At the DFT (r2SCAN) level, Ca1 O8 Sn1 Sr1 Ti2 in Cm (remark: without LO-TO splitting) shows a top optical phonon of 683 cm⁻¹.
According to r2SCAN+rVV10 with HSE06 band edges, rhombohedral BaTiF6(11-20) on a trigonal BaMg2Sb2(0001) substrate has a valence offset (film less substrate) of -6.30 eV and a conduction offset (film less substrate) of -0.82 eV.
According to hybrid DFT (HSE06), Br2 Cl2 Na2 V1 in Cmmm has a sizes of the largest moments within atomic spheres (V) of 2.52 μB.
According to DFT (r2SCAN), Li1 Pa3 S8 U3 in R-3m has an energy above hull of 37 meV/atom, a cohesive energy of 5.83 eV/atom and a density of 8.16 g/cm³.
According to r2SCAN + spin-orbit coupling, holes in LiGe2N3 in Cmc21 has a Seebeck coefficient at 300 K (doping 1e+18 per cm³) of 724 μV/K, a Seebeck coefficient at 300 K (doping 1e+19 per cm³) of 527 μV/K, a Seebeck coefficient at 300 K (doping 1e+20 per cm³) of 340 μV/K and a Seebeck coefficient at 300 K (doping 1e+21 per cm³) of 188 μV/K.
According to PET-OMAD-S (machine-learned potential), Ca1 Mg1 P2 Sr1 in Cmc21 (remark: without LO-TO splitting) has a top optical phonon of 346 cm⁻¹.
According to DFT (r2SCAN), Au2 Ba1 In1 in R-3m has a mean Bader charge (Ba) of 1.35 e, a mean Bader charge (Au) of -0.90 e and a mean Bader charge (In) of 0.44 e.
At the DFT (r2SCAN) level, Al1 La3 Pd3 in Cmcm shows a width of hyperbolic range of 0.00 eV and a mean interband ε2 from 800 to 2500 nm of 47.